Calculations on NaBa2N (No. 160) with derived from VASP (r2SCAN) and from the RPA on formation and cohesion (on r2SCAN's orbitals) yield a disagreement between the RPA's formation energy and the functional's of 0.075 eV per atom.